Calculated properties

* C$_{30}$H$_{18}$N$_{4}$ [No. 2]: r²SCAN+rVV10 shifted to the HSE06 gap refractive index at long wavelengths 2.28, electronic permittivity 5.18, birefringence at long wavelengths 1.179, birefringence at 589 nm 1.200, onset of direct absorption at 1 per μm 1.16 eV
* CsCeCdSe$_{3}$ [No. 63]: B3LYP theoretical least direct gap 3.29 eV [lab value: band gap = 2.4 eV (orthorhombic)]